First-principles data

formula & space group & case & method & result \\
\hline
Cs3RbAs4H4 & P1 & at 3 GPa & DFT-LDA & volume 21.7 Å³ per atom \\
tetragonal BaLaCoRuO$_{6}$ & #82 & - & mBEEF & magnetic moment 0.60 μB per atom \\